DFT results

compound & symmetry & functional & result \\
\hline
W$_{5}$Al & Cmmm & r²SCAN & maximum ρλ over the transport axes 22.7 ×10⁻¹⁶ Ω m² \\
TlTi5Se8 & C2/m & r²SCAN & maximum ρλ over the transport axes 230 ×10⁻¹⁶ Ω m²; degree of transport spin polarisation -24 % \\
LaMgCoGa2 & P4/mmm & r²SCAN & maximum ρλ over the transport axes 114 ×10⁻¹⁶ Ω m² \\
LaZn$_{10}$Al$_{2}$ & Fmmm & r²SCAN & maximum ρλ over the transport axes 19.8 ×10⁻¹⁶ Ω m² \\
SrMgRh$_{2}$Ga$_{2}$ & P$\bar{3}$m1 & r²SCAN & maximum ρλ over the transport axes 81.3 ×10⁻¹⁶ Ω m² \\
Co2NiCu & R-3m & r²SCAN & maximum ρλ over the transport axes 10.3 ×10⁻¹⁶ Ω m²; degree of transport spin polarisation 51 % \\
Sc$_{5}$RuIn$_{2}$ & Pbam & r²SCAN & maximum ρλ over the transport axes 29.2 ×10⁻¹⁶ Ω m² \\
Y$_{2}$PtAl$_{6}$Si$_{4}$ & R$\bar{3}$m & r²SCAN & maximum ρλ over the transport axes 90.1 ×10⁻¹⁶ Ω m² \\
orthorhombic Mn$_{2}$B & - & r²SCAN & maximum ρλ over the transport axes 129 ×10⁻¹⁶ Ω m² \\
SrAgZn & C2/m & r²SCAN & maximum ρλ over the transport axes 25.8 ×10⁻¹⁶ Ω m² \\
NdRhSi$_{3}$ & I4mm & r²SCAN & maximum ρλ over the transport axes 20.6 ×10⁻¹⁶ Ω m² \\
Sc$_{2}$Pt$_{2}$In & Immm & r²SCAN & maximum ρλ over the transport axes 44.5 ×10⁻¹⁶ Ω m² \\
MgAu$_{5}$Ga & P4/mmm & r²SCAN & maximum ρλ over the transport axes 10.3 ×10⁻¹⁶ Ω m² \\
Ca$_{5}$Zn$_{4}$Sn & P4/mmm & r²SCAN & maximum ρλ over the transport axes 20.3 ×10⁻¹⁶ Ω m² \\
MgZr & P$\bar{3}$m1 & r²SCAN & maximum ρλ over the transport axes 29.5 ×10⁻¹⁶ Ω m² \\
Yb$_{3}$GeO & Pnma & r²SCAN & maximum ρλ over the transport axes 140 ×10⁻¹⁶ Ω m² \\
Ba$_{5}$Au$_{2}$Zn$_{5}$ & C2/m & r²SCAN & maximum ρλ over the transport axes 34.8 ×10⁻¹⁶ Ω m² \\
CrSbTe$_{4}$ & C2/m & r2SCAN+rVV10 & maximum ρλ over the transport axes 57.6 ×10⁻¹⁶ Ω m² \\
MgPt2Zn2 & C2/m & r²SCAN & maximum ρλ over the transport axes 11.0 ×10⁻¹⁶ Ω m² \\
HfTaCu & P4/nmm & r²SCAN & maximum ρλ over the transport axes 22.7 ×10⁻¹⁶ Ω m² \\
Y3AlN & Cmcm & r²SCAN & maximum ρλ over the transport axes 198 ×10⁻¹⁶ Ω m² \\
Cu$_{3}$Au$_{8}$Ga$_{2}$ & P2/m & r²SCAN & maximum ρλ over the transport axes 13.2 ×10⁻¹⁶ Ω m² \\
ScBi & P63/mmc & r2SCAN+rVV10 & maximum ρλ over the transport axes 66.0 ×10⁻¹⁶ Ω m² \\
Sr2Au3Sn & Imm2 & r²SCAN & maximum ρλ over the transport axes 23.4 ×10⁻¹⁶ Ω m² \\